| Crystal | Symmetry | Case | Functional | Remark | Result |
|---|---|---|---|---|---|
| La2Ga3Ge | Fmmm, No. 69 | - | r2SCAN | - | ωp 3.36 eV; rms electron group velocity at EF 5.30 ×10⁵ m/s; resistivity–mean free path product (ρλ) 24.0 ×10⁻¹⁶ Ω m²; lowest Drude plasma frequency 2.92 eV; maximum plasma frequency 3.58 eV; ρλ product along the best axis 21.1 ×10⁻¹⁶ Ω m² |
| K2Pd5AlAs2 | I4/mmm | - | r2SCAN | - | bulk elastic modulus 32 GPa |
| Cd2PbHgSTe3 | Pm, No. 6 | - | PET-OMAD-S (machine-learned potential) | doubtful: the cell and its end members may not have kept one structure | E_mix (ref. Cd3HgSTe3 and Pb3HgSTe3, both Pm) 12.51 meV atom⁻¹ |
| zinc-blende ZnO | - | O-site N (N_O), at the allowed chemical potentials that minimize its formation energy | r²SCAN with HSE06 band edges | further charges may be stable | formation energy (charge 0, Fermi level at VBM) 2.32 eV; formation energy (charge -1, Fermi level at VBM) 4.01 eV |